Computed values

* alpha-gadolinium sesquisulfide: PBEsol+SOC (remark: other calculations of this phase find no net moment) total spin moment 13.91 μB per formula unit
* rhombohedral Cs2IrCl3I3 (R3m): PW91 (remark: another spin order may be lower) total spin moment 1.00 μB per formula unit
* hexagonal AcCuSi (P6_3/mmc): r2SCAN total spin moment 0.00 μB per formula unit
* Fe5Pt2Pd2Ni (P4mm): HSE12 (remark: another spin order may be lower) total spin moment 18.63 μB per formula unit
* FeBe3 (P63/mmc): r2SCAN total spin moment 1.8 μB per formula unit
* monoclinic Y4As2S3 (P2/m): r2SCAN+D4 total spin moment 0.00 μB per formula unit
* FrIO4 (I41/a): r2SCAN total spin moment 0.00 μB per formula unit
* tetragonal Mg2Pt3Al (P4/mmm): r2SCAN total spin moment 0.00 μB per formula unit
* orthorhombic Ti3MoAlCo (Amm2): PBEsol total spin moment 0.16 μB per formula unit
* tetragonal MgInAlTe4 (I-4): r2SCAN total spin moment 0.00 μB per formula unit
* triclinic Li2NiCoO4 (P-1): r2SCAN+U total spin moment 0.00 μB per formula unit
* Ni7Cu2 (C2/m): BEEF-vdW (remark: another spin order may be lower) total spin moment 3.59 μB per formula unit
* Rb2SnBr4 (Cmmm): r2SCAN+rVV10 total spin moment 0.00 μB per formula unit
* monoclinic Al2NbO5 (P2_1/c): r2SCAN total spin moment 0.00 μB per formula unit
* CuNiO2 (C2/c): r2SCAN total spin moment 0.00 μB per formula unit
* monoclinic TaMnFe2Co4As4 (Pm): PBEsol (remark: another spin order may be lower) total spin moment 8.32 μB per formula unit
* triclinic Li3NiMoO5 (P-1): r2SCAN+U total spin moment 0.00 μB per formula unit
* tetragonal Ti2AuAl (P4/mmm): r2SCAN total spin moment 2.06 μB per formula unit
* orthorhombic HfV2GeSi (Pbcm): PBE total spin moment 0.00 μB per formula unit
* NbRh (P4/mmm): r2SCAN total spin moment 0.00 μB per formula unit
* cubic Mg2RhAl (F-43m): r2SCAN total spin moment 0.00 μB per formula unit
* perovskite dysprosium chromite: r2SCAN+U (remark: 4f moments left out) total spin moment 0.00 μB per formula unit
* spinel CoCr2O4 (Fd-3m): revPBE total spin moment 3.00 μB per formula unit
* cubic Fe3Ir13 (Im-3m): r2SCAN (remark: the magnetic order is undecided) total spin moment 3.31 μB per formula unit
* HeCs2SiF6 (Immm): r2SCAN0 total spin moment 0.00 μB per formula unit
* Ga12P10Se2S (P21): r2SCAN total spin moment 0.00 μB per formula unit
* rhombohedral Ti4Ir2Co (R-3m): LDA total spin moment 0.30 μB per formula unit
* hexagonal LiCa2Mg3 (P6_3/mmc): r2SCAN total spin moment 0.00 μB per formula unit
* orthorhombic Fe3Mn5Pt8 (Amm2): PBEsol (remark: not the ground state) total spin moment 30.22 μB per formula unit
* tetragonal Zr7RhIn2 (P4/mmm): r2SCAN total spin moment 0.00 μB per formula unit
* orthorhombic NaNb2Se4 (Pnnm): r2SCAN+rVV10 total spin moment 0.00 μB per formula unit
* rhombohedral Ca2SbF4 (R-3m): r2SCAN total spin moment 0.00 μB per formula unit